Calculated properties

Task: estimate the r2SCAN meta-GGA result for NaMg2GaS4 [I-42m].
Answer: volume 23 Å³ per atom